Simulation summary

Pt2S3TaTe3 in No. 8 by r²SCAN+D3(BJ) -> cell volume (Z = 2) 413.0 Å³, volume per atom 22.94 Å³
Al4Pt3Rb in No. 123 by DFT-r2SCAN -> cell volume 169.4 Å³, number of formula units Z 1
K2N4TiU in No. 10 by DFT-r2SCAN -> cell volume (Z = 1) 119.1 Å³
minium (O4Pb3) by DFT-r2SCAN -> cell volume 527.2 Å³, number of formula units Z 4